formula	space group	method	remark	result	observed
monoclinic As₂Ba₆PSb	P2₁/c, no. 14	r2SCAN+rVV10	-	ΔE_hull 97 meV/atom; cohesive energy of the solid 3.80 eV/atom; density 4.42 g/cm³; spin-orbit-corrected formation energy per atom -1.222 eV/atom	-
triclinic C₁₈H₁₇BrO₄	P1̄, no. 2	r2SCAN+rVV10	-	ΔE_hull 244 meV/atom; cohesive energy of the solid 4.95 eV/atom; density 1.65 g/cm³	-
orthorhombic barium zinc hafnium telluride Ba₂ZnHfTe₅	Cmc2₁, no. 36	r2SCAN+rVV10	-	ΔE_hull 29 meV/atom; cohesive energy of the solid 4.17 eV/atom; density 6.32 g/cm³; spin-orbit-corrected formation energy per atom -1.350 eV/atom	-
Cs2HgPtCl6	I4/mmm	r2SCAN+rVV10	-	ΔE_hull 31 meV/atom; cohesive energy of the solid 3.07 eV/atom; density 4.93 g/cm³; spin-orbit-corrected formation energy per atom -1.432 eV/atom	-
orthorhombic CoErO₃	-	r2SCAN+U	4f levels left out	ΔE_hull 0.0 meV/atom; density 9.08 g/cm³	-
rhombohedral lead bismuth nickel oxide PbBi₂NiO₆	R3, no. 146	r2SCAN+U	-	ΔE_hull 51 meV/atom; density 9.30 g/cm³; spin-orbit-corrected formation energy per atom -1.095 eV/atom	-
triclinic C₁₅H₈O₇S	P1̄, no. 2	r2SCAN+rVV10	-	ΔE_hull 311 meV/atom; cohesive energy of the solid 5.38 eV/atom; density 1.82 g/cm³	-
C13H9MnNO5	Imma	r2SCAN+rVV10	-	ΔE_hull 252 meV/atom; cohesive energy of the solid 5.32 eV/atom; density 1.61 g/cm³	-
monoclinic magnesium indium fluoride MgInF₅	C2/c, no. 15	DFT (r2SCAN)	-	ΔE_hull 21 meV/atom; cohesive energy of the solid 4.44 eV/atom; density 4.25 g/cm³	-
cubic francium chloride FrCl	Pm3̄m, no. 221	r2SCAN+rVV10	-	ΔE_hull 0.0 meV/atom; density 5.91 g/cm³; spin-orbit-corrected formation energy per atom -2.267 eV/atom	-
SrPoO3	P21/c	DFT (r2SCAN)	-	ΔE_hull 0.0 meV/atom; cohesive energy of the solid 4.45 eV/atom; density 6.57 g/cm³; spin-orbit-corrected formation energy per atom -1.846 eV/atom	-
triclinic strontium magnesium manganese oxide Sr₈MgMn₆O₂₀	P1, no. 1	r2SCAN+U	-	ΔE_hull 72 meV/atom; density 5.06 g/cm³	-
monoclinic intermetallic La₄InBi	C2/c, no. 15	DFT (r2SCAN)	-	ΔE_hull 83 meV/atom; cohesive energy of the solid 4.02 eV/atom; density 7.13 g/cm³; spin-orbit-corrected formation energy per atom -0.613 eV/atom	-
tetragonal I₂K₂ORb₂	I4/mmm, no. 139	r2SCAN+rVV10	-	ΔE_hull 0.0 meV/atom; cohesive energy of the solid 2.85 eV/atom; density 3.43 g/cm³; spin-orbit-corrected formation energy per atom -1.520 eV/atom	-
tetragonal CsGeTe₅Tl	I4/mcm, no. 140	r2SCAN+rVV10	-	ΔE_hull 0.0 meV/atom; cohesive energy of the solid 2.90 eV/atom; density 6.28 g/cm³; spin-orbit-corrected formation energy per atom -0.416 eV/atom	-
orthorhombic potassium strontium neptunium chloride KSr₂NpCl₈	Pmmm, no. 47	r2SCAN+rVV10	-	ΔE_hull 45 meV/atom; cohesive energy of the solid 4.35 eV/atom; density 3.63 g/cm³; spin-orbit-corrected formation energy per atom -2.633 eV/atom	-
orthorhombic barium manganese fluoride BaMnF₄	Cmc2₁, no. 36	r2SCAN+U	-	ΔE_hull 0.0 meV/atom; density 4.66 g/cm³	density 4.59 g/cm³
monoclinic ErN₃O₉	P2₁/c, no. 14	r2SCAN+rVV10	4f levels left out	ΔE_hull 0.0 meV/atom; density 3.80 g/cm³	-
TlAgTiBr6	P312	r2SCAN+rVV10	-	ΔE_hull 66 meV/atom; cohesive energy of the solid 3.16 eV/atom; density 4.89 g/cm³; spin-orbit-corrected formation energy per atom -0.987 eV/atom	-
tetragonal potassium thallium fluoride K₅TlF₈	I4̄, no. 82	DFT (r2SCAN)	-	ΔE_hull 30 meV/atom; cohesive energy of the solid 3.66 eV/atom; density 4.16 g/cm³; spin-orbit-corrected formation energy per atom -2.699 eV/atom	-
triclinic AcO₈RbS₂	P1̄, no. 2	DFT (r2SCAN)	-	ΔE_hull 0.0 meV/atom; cohesive energy of the solid 5.06 eV/atom; density 4.77 g/cm³; spin-orbit-corrected formation energy per atom -2.312 eV/atom	-
orthorhombic AlCl₉N₃P₃	Pmn2₁, no. 31	r2SCAN+rVV10	-	ΔE_hull 16 meV/atom; cohesive energy of the solid 3.57 eV/atom; density 2.14 g/cm³	-
monoclinic rubidium potassium vanadium oxide Rb₂K₂V₂O₇	C2/m, no. 12	DFT (r2SCAN)	-	ΔE_hull 28 meV/atom; cohesive energy of the solid 4.94 eV/atom; density 3.18 g/cm³	-
CoTiV4O12	C2	r2SCAN+U	-	ΔE_hull 59 meV/atom; density 3.43 g/cm³	-